{"formula": "AgHgS", "sg": "C2/m, no. 12", "xc": "HSE06", "calculated least direct gap [eV]": 2.02, "calculated band gap with spin-orbit coupling [eV]": 1.84}